DFT results

Q: What does PET-OMat-S (machine-learned potential) give for trigonal CaBi2O6 (space group P-31m)?
A: The cell volume V is 139.5 Å³, the number of atoms in the cell is 9 and the volume per atom is 15.50 Å³.

Q: What does DFT (PBE) give for orthorhombic MgGeN2?
A: The unit-cell volume is 194.3 Å³, the number of formula units Z is 4 and the volume per atom is 12.14 Å³.

Task: estimate the DFT (PBE) result for tetragonal K2PdBr4 (space group P4/mmm).
Answer: conventional cell volume 251.3 Å³ and number of formula units Z 1

Q: What does r2SCAN meta-GGA give for orthorhombic ScRuAs (space group Ima2)?
A: The conventional cell volume (36 atoms) is 580.0 Å³.

Task: estimate the r2SCAN meta-GGA result for HfTi2GeO8 (space group Cmm2).
Answer: cell volume V (24 atoms) 256.1 Å³

Task: estimate the HSE06 hybrid DFT result for rhombohedral Ti3Cu3S8 (space group R-3m).
Answer: unit cell volume (hexagonal axes) 748.6 Å³, number of atoms in the cell 42 and volume per atom 17.82 Å³

Q: What does MACE-MPA-0 (machine-learned potential) give for orthorhombic Sr2MoH2 (space group Fmmm)?
A: The conventional cell volume (Z = 4) is 456.6 Å³.

Task: estimate the r2SCAN+rVV10 result for Ga4SnO8 (space group C2/m).
Answer: unit cell volume (Z = 2) 297.7 Å³

Q: What does SevenNet-l3i5+D3(BJ) (machine-learned potential) give for beta-Ga2O3 (space group C2/m)?
A: The unit cell volume is 215.1 Å³ and the number of formula units Z is 4.

Task: estimate the AM05 result for tetragonal CoPtSi4 (space group P4/mmm).
Answer: cell volume 83.92 Å³ and number of atoms in the cell 6

Task: estimate the RPBE result for cubic BSb (space group Pm-3m).
Answer: unit cell volume 33.25 Å³, number of formula units Z 1 and volume per atom 16.62 Å³

Q: What does SevenNet-0+D3(BJ) (machine-learned potential) give for K2SrZn2SeS3 (space group Cm)?
A: The unit cell volume (18 atoms) is 454.4 Å³.

Task: estimate the PET-OMat-S (machine-learned potential) result for orthorhombic InAl2GaP3Sb (space group Ima2).
Answer: conventional cell volume 778.2 Å³ and number of formula units Z 4

Task: estimate the r2SCAN+D3(BJ)-ATM result for hexagonal BaCdOS (space group P63mc).
Answer: cell volume 188.9 Å³ and number of formula units Z 2

Task: estimate the r2SCAN-L result for wurtzite AlN (space group P63mc).
Answer: unit cell volume 41.52 Å³ and number of formula units Z 2

Task: estimate the HISS result for Ru2Rh4In5Ga (space group I4mm).
Answer: volume of the conventional unit cell 375.1 Å³, number of formula units Z 2 and volume per atom 15.63 Å³

Task: estimate the r2SCAN meta-GGA result for InAlSb2 (space group I-42d).
Answer: conventional cell volume 513.1 Å³ and number of formula units Z 4

Q: What does r2SCAN+U give for CoRhF6 (space group C2)?
A: The unit-cell volume is 188.2 Å³ and the number of atoms in the cell is 16.

Q: What does r2SCAN meta-GGA give for monoclinic CdTe5 (space group P2/m)?
A: The volume of the conventional unit cell (6 atoms) is 192.3 Å³.

Task: estimate the PET-OMat-S+D3(BJ) (machine-learned potential) result for hexagonal InGa2As3 (space group P63mc).
Answer: unit cell volume (12 atoms) 298.0 Å³

Task: estimate the r2SCAN meta-GGA result for Sn3GeSi2 (space group C2221).
Answer: unit cell volume 664.3 Å³ and number of atoms in the cell 24

Task: estimate the r2SCAN meta-GGA result for beta-quartz GeO2 (space group P6222).
Answer: conventional cell volume 147.8 Å³ and number of formula units Z 3

Task: estimate the r2SCAN meta-GGA result for hexagonal Hf4SnB2Te (space group P-6m2).
Answer: volume of the conventional unit cell 149.4 Å³ and number of formula units Z 1

Task: estimate the DFT (PBEsol) result for rhombohedral V6BiSb3 (space group R3m).
Answer: unit-cell volume (hexagonal axes) 525.7 Å³ and number of atoms in the cell 30

Task: estimate the GFN1-xTB (tight binding) result for GaAlP2 (space group P3m1).
Answer: conventional cell volume 263.5 Å³ and number of atoms in the cell 12

Task: estimate the r2SCAN+SOC result for tetragonal Ba2Lu2O5 (space group P4/mmm).
Answer: unit cell volume 154.3 Å³ and number of formula units Z 1

Q: What does SCAN give for rhombohedral PtTe (space group R-3m)?
A: The unit-cell volume (hexagonal axes) is 275.5 Å³ and the number of atoms in the cell is 12.

Q: What does r2SCAN meta-GGA give for monoclinic Mg3Ir2Ga7 (space group C2/c)?
A: The unit-cell volume (48 atoms) is 838.1 Å³ and the volume per atom is 17.46 Å³.

Task: estimate the r2SCAN meta-GGA result for YBi (space group Pm-3m).
Answer: unit-cell volume 58.64 Å³, number of atoms in the cell 2 and volume per atom 29.32 Å³

Task: estimate the r2SCAN+U result for tetragonal Li2GeVO5 (space group P4/nmm).
Answer: volume of the conventional unit cell 191.0 Å³ and number of formula units Z 2

Q: What does DFT (PBEsol) give for TiNbWAl (space group Cmm2)?
A: The cell volume (Z = 2) is 129.1 Å³ and the volume per atom is 16.14 Å³.

Task: estimate the r2SCAN+rVV10 result for rhombohedral LiSbTe2 (space group R-3m).
Answer: conventional cell volume (hexagonal axes) 337.0 Å³ and number of formula units Z 3